Computed values

Calculations on Ga2Al3SI9 (P1) with r2SCAN meta-GGA yield a volumetric mass density of 3.48 g/cm³, an energy above the convex hull of competing phases of 18 meV per atom and a cohesive energy (E<sub>coh</sub>) of 2.76 eV/atom.
With DFT-LDA, we obtain for TiAl<sub>5</sub> (Cmmm) (remark: doubtful: it includes the strain energy of another functional's geometry) a formation enthalpy of -0.22 eV/atom.